La3ScS4 in Cmmm; DFT-PBEsol; near-Fermi-level density of states (DOS, window half-width ≈ 0.2 eV) 0.524 states/eV per atom; VRH shear modulus G 41.76 GPa; aggregate Young's modulus Y (VRH) 108.8 GPa; Hill-averaged Poisson ratio 0.303; vL (polycrystal) 5.221 km s⁻¹; isotropic aggregate VS 2.777 km s⁻¹
C15H13NO3 in P-1; r²SCAN+rVV10; n(N 2p) per atom summed over filled states 3.0; occupied N 2p band center relative to the valence band maximum -5.87 eV